DFT results

crystal; symmetry; functional; θD from the mean sound velocity [K]
Sr2SiO4; I4/mmm; r2SCAN; 581.0
FeSbP; Pmn21; r2SCAN; 508.1